First-principles data

## wurtzite gallium mononitride
MACE-MPA-0+D3(BJ) (machine-learned potential) results
unit cell volume: 45.64 Å³
number of atoms in the cell: 4

## GaScAl2O6 (space group R3)
SevenNet-0 (machine-learned potential) results
unit cell volume (hexagonal axes): 295.1 Å³
number of formula units Z: 3

## GaInN₂ (space group P3m1, no. 156)
RPBE results
cell volume V: 56.55 Å³
number of formula units Z: 1
volume per atom: 14.14 Å³

## C₁₂H₁₄MnN₄O₁₄ (space group P1̄, no. 2)
r2SCAN+rVV10 results
unit-cell volume: 413.5 Å³
number of atoms in the cell: 45

## AuAg2Bi (space group P-6m2)
DFT-PBEsol results
conventional cell volume: 81.72 Å³
number of atoms in the cell: 4

## Ni(HCO₃)₂ (space group Pbca, no. 61)
r2SCAN+U results
volume of the unit cell (44 atoms): 427.2 Å³
volume per atom: 9.710 Å³

## AgCuHgSiTe₄ (space group I4̄, no. 82)
DFT-r2SCAN results
conventional cell volume (Z = 2): 474.7 Å³

## AgAlSiTe₄ (space group I4̄, no. 82)
DFT-r2SCAN results
conventional cell volume (14 atoms): 436.1 Å³
volume per atom: 31.15 Å³

## Cs₂NaScF₆ (space group Fm3̄m, no. 225)
DFT (LDA) results
cell volume V: 632.6 Å³
number of atoms in the cell: 40

## Sr₂ScNbO₆ (space group Fm3̄m, no. 225)
DFT-PBEsol results
unit cell volume: 523.4 Å³
number of formula units Z: 4

## HfBe (space group Cmcm)
DFT-PBE results
volume of the unit cell (8 atoms): 124.9 Å³

## TaIrCu₄ (space group F4̄3m, no. 216)
MS-PBEl results
cell volume V: 298.3 Å³
number of atoms in the cell: 24
volume per atom: 12.43 Å³

## Hf₃Fe₂Co (space group P4/mmm, no. 123)
DFT-r2SCAN results
unit cell volume (Z = 1): 93.54 Å³

## BaThAlP₃ (space group Pnma, no. 62)
DFT-r2SCAN results
cell volume V (Z = 4): 650.6 Å³
volume per atom: 27.11 Å³

## V4ON3 (space group Pm-3m)
PBEsol+U results
cell volume (Z = 1): 69.00 Å³

## Ga₇Se₁₀ (space group R32, no. 155)
DFT-r2SCAN results
unit cell volume (hexagonal axes): 2646 Å³
number of atoms in the cell: 102
volume per atom: 25.94 Å³

## LaCo₂Ni₃ (space group Cmmm, no. 65)
DFT-r2SCAN results
cell volume V (12 atoms): 173.3 Å³

## Re₃Si (space group Pm3̄n, no. 223)
DFT-r2SCAN results
unit cell volume (Z = 2): 113.3 Å³

## Sc₅Ir₄Pd (space group P4/mmm, no. 123)
PET-OMAD-S (machine-learned potential) results
cell volume V (10 atoms): 164.5 Å³
volume per atom: 16.45 Å³

## Ti₃SnN₂ (space group P6₃/mmc, no. 194)
r2SCAN+SOC results
unit-cell volume: 151.2 Å³
number of atoms in the cell: 12

## Na6O2ClI (space group P4/mmm)
DFT-PBE results
unit cell volume: 199.8 Å³
number of atoms in the cell: 10

## RbCuMgS₂ (space group Cmme, no. 67)
r2SCAN+rVV10 results
unit cell volume: 474.0 Å³
number of atoms in the cell: 20
volume per atom: 23.70 Å³

## Bi2ScAlO6 (space group P4/mmm)
PET-OMat-S (machine-learned potential) results
volume of the unit cell (10 atoms): 122.1 Å³

## Ga4(OH)8Cl3F (space group P1)
DFT-r2SCAN results
unit-cell volume: 275.8 Å³
number of formula units Z: 1

## AgCuAl₂ (space group P6̄m2, no. 187)
PET-MAD-S 1.6 (machine-learned potential) results
unit cell volume (4 atoms): 59.92 Å³

## ZnHg₃Te₄ (space group P4̄3m, no. 215)
DFT (LDA) results
unit cell volume: 254.8 Å³
number of formula units Z: 1
volume per atom: 31.85 Å³

## Hf2FePd (space group P4/mmm)
DFT-r2SCAN results
unit-cell volume: 67.96 Å³
number of atoms in the cell: 4

## Pt₃SiGe₄ (space group Pm, no. 6)
r2SCAN+rVV10 results
volume of the unit cell: 140.6 Å³
number of atoms in the cell: 8

## Cu₂SiTe₃ (space group Imm2, no. 44)
r2SCAN+rVV10 results
unit cell volume (12 atoms): 307.7 Å³

## ZrTiNbN3 (space group P312)
PET-OMat-S (machine-learned potential) results
unit cell volume: 135.2 Å³
number of formula units Z: 2
volume per atom: 11.27 Å³

## Ga₃Al₂AsSb₄ (space group Imm2, no. 44)
PET-OMAD-S (machine-learned potential) results
unit cell volume: 550.1 Å³
number of formula units Z: 2

## hafnium(IV) silicate (space group F4̄3m, no. 216)
DFT-PBE results
unit cell volume: 570.3 Å³
number of formula units Z: 4